Calculated properties

## SiO2 (P1)
r2SCAN results
volume of the conventional unit cell: 1066 Å³
number of formula units Z: 24

## SrCaIr<sub>4</sub>Ge<sub>4</sub> (Cmmm, no. 65)
SCAN results
unit cell volume: 361.0 Å³
number of formula units Z: 2
volume per atom: 18.05 Å³

## Mg3Al2S6 (R3)
SevenNet-l3i5 (machine-learned potential) results
unit cell volume (hexagonal axes, 33 atoms): 780.0 Å³

## RbLiSe<sub>2</sub> (P6<sub>3</sub>/mmc, no. 194)
PBEsol results
unit cell volume: 222.7 Å³
number of atoms in the cell: 8
volume per atom: 27.84 Å³

## Al<sub>2</sub>B<sub>3</sub>P<sub>5</sub> (R3m, no. 160)
r2SCAN results
cell volume (hexagonal axes): 449.3 Å³
number of atoms in the cell: 30

## HgZn<sub>3</sub>Se<sub>3</sub>Te (P3m1, no. 156)
PET-OMat-S (machine-learned potential) results
unit cell volume (8 atoms): 213.3 Å³
volume per atom: 26.66 Å³

## Sr<sub>4</sub>CaB<sub>3</sub>N<sub>6</sub> (Im-3m, no. 229)
r2SCAN results
volume of the conventional unit cell (Z = 2): 438.8 Å³

## C<sub>6</sub>H<sub>17</sub>Cl<sub>2</sub>N<sub>3</sub>O<sub>5</sub>Pt (P-1, no. 2)
r2SCAN+rVV10 results
conventional cell volume (68 atoms): 643.3 Å³

## Cu<sub>2</sub>ZnSI<sub>2</sub> (Cmc2<sub>1</sub>, no. 36)
r2SCAN+rVV10 results
volume of the unit cell: 580.3 Å³
number of atoms in the cell: 24

## MgSbSe<sub>3</sub> (R-3, no. 148)
PET-OMAD-S+D3(BJ) (machine-learned potential) results
volume of the conventional unit cell (hexagonal axes, 30 atoms): 721.0 Å³

## InY<sub>4</sub>Ga<sub>3</sub> (P4/mmm, no. 123)
PBEsol results
volume of the unit cell: 182.7 Å³
number of formula units Z: 1

## BaSrNb<sub>4</sub>O<sub>12</sub> (SBN50) (P2/m, no. 10)
r2SCAN results
unit-cell volume (18 atoms): 245.1 Å³
volume per atom: 13.62 Å³